r2SCAN, quasi-harmonic to first order, at constant pressure, with the electrons' part, if any gives HgMgO2 (space group R-3m, #166) a heat capacity at constant pressure at 300 K by r2SCAN of 80.8 J/(mol K).
r2SCAN, quasi-harmonic to first order, at constant pressure, with the electrons' part, if any gives NiAs-type PdTe a heat capacity at constant pressure at 300 K by r2SCAN of 51.2 J/(mol K). As measured, it has a heat capacity of 12.261 cal/(mol K) (298 K).
r2SCAN, quasi-harmonic to first order, at constant pressure, with the electrons' part, if any gives CsCl-type RhFe a heat capacity at constant pressure at 300 K by r2SCAN of 48.4 J/(mol K).
r2SCAN, quasi-harmonic to first order, at constant pressure, with the electrons' part, if any predicts that Sc2Ir3Al9 (space group C2/c) has a heat capacity at constant pressure at 300 K by r2SCAN of 314 J/(mol K).
r2SCAN, quasi-harmonic to first order, at constant pressure, with the electrons' part, if any gives AlZn10Rh18B8 (space group P4/mbm, #127) a heat capacity at constant pressure at 300 K by r2SCAN of 829 J/(mol K).
r2SCAN, quasi-harmonic to first order, at constant pressure, with the electrons' part, if any predicts that Th2C2As (space group C2/c, #15) has a heat capacity at constant pressure at 300 K by r2SCAN of 105.0 J/(mol K).
r2SCAN, quasi-harmonic to first order, at constant pressure, with the electrons' part, if any gives orthorhombic ScLaO3 a heat capacity at constant pressure at 300 K by r2SCAN of 103.0 J/(mol K).
r2SCAN, quasi-harmonic to first order, at constant pressure, with the electrons' part, if any predicts that Pt4LaB (space group P6/mmm, #191) has a heat capacity at constant pressure at 300 K by r2SCAN of 142.2 J/(mol K).
r2SCAN, quasi-harmonic to first order, at constant pressure, with the electrons' part, if any gives zinc-blende BeO a heat capacity at constant pressure at 300 K by r2SCAN of 25.6 J/(mol K). In experiments on BeO (P63mc), the heat capacity is 26.2 J/(mol K) (ceramic, 99.5% purity).
r2SCAN, quasi-harmonic to first order, at constant pressure, with the electrons' part, if any predicts that YVO4 (space group I41/amd) has a heat capacity at constant pressure at 300 K by r2SCAN of 111.0 J/(mol K). Experiment gives it a heat capacity of 115 J/(mol K) (zircon, 298 K).
r2SCAN, quasi-harmonic to first order, at constant pressure, with the electrons' part, if any gives NiFe3P4 (space group Pm, #6) a heat capacity at constant pressure at 300 K by r2SCAN of 175.2 J/(mol K).
r2SCAN, quasi-harmonic to first order, at constant pressure, with the electrons' part, if any predicts that Al16SiSb15 (space group I-43m, #217) has a heat capacity at constant pressure at 300 K by r2SCAN of 733 J/(mol K).